KIn₄As₃ (space group P3̄m1), start: HSE06 | G0W0@HSE06 with spin-orbit coupling | G0W0 class margin: 0.16 eV | signed inversion gap at the G0W0 level (negative when bands are inverted): -0.16 eV | lasting inversion energy E_inv at the G_0W_0 level: -0.16 eV